With DFT-r2SCAN, we obtain for hexagonal Sc₂Ga₄O₉ (space group P6₃cm) a unit cell volume of 322.8 Å³ and a number of atoms in the cell of 30.